1. La$_3$(BO$_3$)S$_3$ (No. 2): DFT (r2SCAN) constant-volume heat capacity at 50 K 49 J/(mol K), constant-volume heat capacity at 100 K 117 J/(mol K), constant-volume heat capacity at 200 K 176 J/(mol K), constant-volume heat capacity at 298 K 201 J/(mol K), constant-volume heat capacity at 600 K 230 J/(mol K), constant-volume heat capacity at 1000 K 241 J/(mol K)
2. Sc$_2$WN$_4$ (No. 62): PET-MAD, harmonic, at constant volume, on a structure that the potential relaxed and DFT didn't constant-volume heat capacity C$_V$ at 298 K (MLIP, harmonic approximation) 126.7 J/(mol K)